| compound | space group | method | result |
|---|---|---|---|
| MgSiN2 | P3m1 | PBE | conventional cell volume (Z = 1) 44.35 Å³ |
| Na2ThPuN4 | P2/m | r2SCAN | conventional cell volume 124.5 Å³; number of atoms in the cell 8 |
| Ti2CrMnO8 | Cm | PBEsol | conventional cell volume 269.8 Å³; number of atoms in the cell 24 |
| NaSrP | No. 216 | SCAN | conventional cell volume (12 atoms) 347.8 Å³; volume per atom 28.99 Å³ |
| Pb2Zn2SSe3 | R3m | r2SCAN | conventional cell volume (hexagonal axes, 24 atoms) 684.6 Å³ |
| Mg3PtZn2 | P4/mmm | HISS | conventional cell volume 102.2 Å³; number of formula units Z 1 |
| Ir₂PtNiAl₄ | No. 6 | SevenNet-0 (machine-learned potential) | conventional cell volume 110.6 Å³; number of atoms in the cell 8 |
| indium bismuthide (InBi) | No. 194 | PBE | conventional cell volume 127.9 Å³; number of atoms in the cell 4 |
| 2H-silicon carbide | - | TM | conventional cell volume (Z = 2) 41.02 Å³; volume per atom 10.25 Å³ |
| Ca3Te2 | R-3m | r2SCAN+rVV10 | conventional cell volume (hexagonal axes) 538.2 Å³; number of atoms in the cell 15; volume per atom 35.88 Å³ |
| Ir₇WN₁₆ | No. 1 | r2SCAN | conventional cell volume (24 atoms) 222.2 Å³ |
| Sb₂Se₂Te | No. 12 | LDA | conventional cell volume (Z = 2) 269.2 Å³ |
| chalcopyrite copper gallium diselenide | - | HSE06 | conventional cell volume (Z = 4) 354.6 Å³ |
| InSbSe3 | Cmc21 | r2SCAN+D4 | conventional cell volume 539.0 Å³; number of formula units Z 4; volume per atom 26.95 Å³ |
| TaNbVGe₂ | No. 26 | PBEsol | conventional cell volume (10 atoms) 154.9 Å³ |
| ordered Na₀.₅Li₀.₅ScSe₂ | No. 123 | PBE | conventional cell volume (8 atoms) 169.1 Å³; volume per atom 21.14 Å³ |